Calculated properties

Q: What does r²SCAN+U give for Li₄BaCu₃F₁₂ in No. 204?
A: The site moments (Cu) is 0.79 μB and the site moments (F) is 0.05 μB.

Task: estimate the r²SCAN+U result for FeOF in No. 31.
Answer: rms displacement along one axis at 0 K (Fe) 0.039 Å, rms displacement along one axis at 0 K (O) 0.055 Å and rms displacement along one axis at 0 K (F) 0.061 Å

Q: What does r²SCAN with HSE06 band edges give for a vacancy on the magnesium sublattice (V(Mg)) in 1:2 ordered perovskite Ba₃MgTa₂O₉ (in the growth that favours it most)?
A: The formation energy with Fermi level in mid gap is 0.67 eV.

Task: estimate the r²SCAN+rVV10 result for Cu₂O₂(SeO₄) in No. 132.
Answer: density 4.69 g/cm³, energy above competing phases 231 meV/atom, cohesive energy 3.57 eV/atom and states at Fermi level 0.11 per eV per atom

Q: What does DFT-r2SCAN give for Ca₃U₂PuN₆ in No. 12?
A: The magnetisation is 0.51 T and the spin polarisation at Fermi level is 98 %.

Q: What does DFT-r2SCAN give for the (0001) surface of ThRhGa in P-62m (ending in Th3Rh over Rh2Ga3)?
A: The work function is 3.37 eV.

Task: estimate the r²SCAN+rVV10 result for ScPt2Zn in I-4m2.
Answer: density of states within about 0.2 eV of the Fermi level 0.320 states/eV per atom and mean Fermi velocity 6.119 10⁵ m/s

Task: estimate the r²SCAN+rVV10 result for C₁₂H₈O₁₀P₂W₂ in No. 2.
Answer: gap slope with pressure -84.8 meV/GPa, calculated gap slope with log volume 0.90 eV, calculated least direct gap slope with log volume 0.17 eV and hydrostatic bulk modulus 10.6 GPa

Task: estimate the r²SCAN+rVV10 result for the 121Sb Mössbauer spectrum of Rb₅Sb₂Br₂ in No. 64.
Answer: isomer shift against InSb (Sb) 0.07 mm/s, quadrupole coupling (Sb) 12.83 mm/s, field gradient Vzz (Sb) -29.3 ×10²¹ V/m² and field gradient's asymmetry (Sb) 0.92

Q: What does DFT (LDA) give for MgCoGe in No. 129?
A: The volume is 14.7 Å³/atom.

Task: estimate the DFT-HSE06 result for TlB₃O₆ in No. 5.
Answer: calculated band gap 3.26 eV

Task: estimate the DFT-PBEsol result for Ca₂ThS₄ in No. 65.
Answer: mean electronic relative permittivity 5.086 and long-wavelength refractive index (mean over directions) 2.255